Calculations on BaGeB2S6 (space group P1) with r2SCAN yield a bulk over shear modulus of 1.65, a longitudinal sound speed of 4.97 km/s, a transverse sound speed of 2.88 km/s, a mean sound speed of 3.20 km/s, a Debye temperature of 351 K and a minimum lattice thermal conductivity of 0.81 W/(m K).

Calculations on tetragonal BaPdZn2Si (space group I4mm) with SevenNet-l3i5 (machine-learned potential) yield a lowest optical phonon at the zone centre (negative if imaginary) of 63.17 cm⁻¹.